Simulation summary

r2SCAN+rVV10 run on alpha-Hg₂MoO₄ [C2/c], at 300 K finished: v_median of heat carriers along the axis of smallest κ = 0.85 km/s, median heat-carrier lifetime in the least thermally conductive direction = 16 ps
r2SCAN+rVV10 run on PtSSe [P3m1], at 600 K finished: v_median of heat carriers along the axis of smallest κ = 0.85 km/s, median heat-carrier lifetime in the least thermally conductive direction = 27 ps
r2SCAN+rVV10 run on PS₂Se₂Y [P1̄], at 300 K finished: v_median of heat carriers along the axis of smallest κ = 0.98 km/s, median heat-carrier lifetime in the least thermally conductive direction = 23 ps
r2SCAN+rVV10 run on ZrSeS2 [P21/m], at 300 K finished: v_median of heat carriers along the axis of smallest κ = 1.4 km/s, median heat-carrier lifetime in the least thermally conductive direction = 76 ps
r2SCAN run on B₆Ba₃O₁₆Si₂ [P1̄], at 300 K finished: v_median of heat carriers along the axis of smallest κ = 2.0 km/s, median heat-carrier lifetime in the least thermally conductive direction = 11 ps
r2SCAN run on CaAl2Se2S2 [Cccm], at 300 K finished: v_median of heat carriers along the axis of smallest κ = 1.7 km/s, median heat-carrier lifetime in the least thermally conductive direction = 4.2 ps
r2SCAN run on AlSiO3(OH) [P21/c], at 300 K finished: v_median of heat carriers along the axis of smallest κ = 3.3 km/s, median heat-carrier lifetime in the least thermally conductive direction = 4.2 ps
r2SCAN run on ilmenite-type AsLiO₃, at 600 K finished: median speed of heat-carrying phonons along the highest-κ direction = 3.9 km/s, median τ of heat-carrying phonons along the κ_max direction = 4.0 ps
r2SCAN run on BHO₄Zn₂ [P2₁], at 300 K finished: median speed of heat-carrying phonons along the highest-κ direction = 2.7 km/s
r2SCAN run on α-cristobalite O₂Si, at 300 K finished: median phonon group velocity (heat-carrying modes) = 4.2 km/s
r2SCAN+rVV10 run on AsCrSe₄ [C2/m], at 600 K finished: v_median of heat carriers along the axis of smallest κ = 1.1 km/s, median heat-carrier lifetime in the least thermally conductive direction = 14 ps
r2SCAN+U+rVV10 run on MnMo₂O₈ [P1̄], at 600 K finished: v_median of heat carriers along the axis of smallest κ = 1.3 km/s, median heat-carrier lifetime in the least thermally conductive direction = 5.6 ps